Simulation summary

BrCl3Mg2 (#166), Sc(Mg) defect, 9e site at (0.5, 0, 0), most favorable growth conditions for the defect by r²SCAN+rVV10 with HSE06 band edges → formation energy with Fermi level at valence band top (charge +1) -3.73 eV, formation energy with Fermi level at valence band top (charge 0) 0.55 eV, formation energy with Fermi level at valence band top (charge -1) 7.09 eV
BaV13O18 (P1) by r²SCAN+U → net magnetic moment 0.09 μB per atom
Y3Rh2IrIn3 (P-62m) by DFT (r2SCAN) → electrons per atom (filled shells, In 5s) 1.1, band centre from the Fermi level (filled shells, In 5s) -6.02 eV, electrons per atom (filled shells, In 5p) 2.1, band centre from the Fermi level (filled shells, In 5p) -2.75 eV
OsSc2Zn3 (#123) by DFT (PBEsol) → lowest optical phonon at the zone centre (negative if imaginary) 82.12 cm⁻¹
Bi3GdO6 (#52) by r²SCAN+rVV10 (remark: the magnetic order is undecided) → net magnetic moment 0.00 μB per atom
AgNi2Pb (#225) by DFT (LDA) (remark: doubtful: it includes the strain energy of another functional's geometry) → formation energy 0.16 eV per atom
Cl6KNaW (#163) by r²SCAN+U+rVV10 shifted to the HSE06 gap → refractive index at long wavelengths 1.82, electronic permittivity 3.30, refractive index at 589 nm 1.88, birefringence at long wavelengths 0.013, birefringence at 589 nm 0.003, onset of direct absorption at 1 per μm 1.55 eV
C32H30N4O10 (#2) by hybrid DFT (HSE06) → calculated least direct gap 3.79 eV, calculated band gap with spin-orbit coupling 3.70 eV